Calculated properties

## CdO (Fm-3m)
B3LYP results
TO phonon at Γ: 227 cm⁻¹
expt.: zone-centre TO phonon = 270 cm⁻¹ (cubic)